CaHf15Ti16Al16 (P-3m1) | r2SCAN | volume of the unit cell 878.9 Å³ | number of formula units Z 1
pyrite-type manganese diselenide (Pa-3) | r2SCAN0 | volume of the unit cell (12 atoms) 269.3 Å³